{"formula": "Zr2Hf2S7Se", "sg": "Cm, monoclinic", "xc": "MACE-MPA-0 (machine-learned potential)", "unit cell volume [Å³]": 579.7, "number of formula units Z": 2}
{"formula": "MgCu2SiS2Se2", "sg": "Fmm2, orthorhombic", "xc": "optB88-vdW", "unit cell volume [Å³]": 660.5, "number of atoms in the cell": 32}
{"formula": "Zn5HgS6", "sg": "P3m1, trigonal", "xc": "Stillinger-Weber (force field)", "unit cell volume (Z = 1) [Å³]": 247.5}
{"formula": "YSiTe3", "sg": "R-3, rhombohedral", "xc": "optB86b-vdW", "unit cell volume (hexagonal axes, 30 atoms) [Å³]": 978.9}
{"formula": "Sc3Au5", "sg": "P4/mmm, tetragonal", "xc": "DFT (r2SCAN)", "unit cell volume [Å³]": 148.7, "number of atoms in the cell": 8}
{"formula": "In2Ga2AlAs5", "sg": "R3m, rhombohedral", "xc": "PET-MAD-S 1.6 (machine-learned potential)", "unit cell volume (hexagonal axes) [Å³]": 751.6, "number of formula units Z": 3, "volume per atom [Å³]": 25.05}
{"formula": "TaCu2Zn3", "sg": "P4/mmm", "xc": "PET-MAD-S 1.6 (machine-learned potential)", "unit cell volume [Å³]": 81.10, "number of formula units Z": 1}
{"formula": "Sc2IrPtIn4", "sg": "Amm2, orthorhombic", "xc": "DFT (r2SCAN)", "unit cell volume (Z = 2) [Å³]": 328.6, "volume per atom [Å³]": 20.54}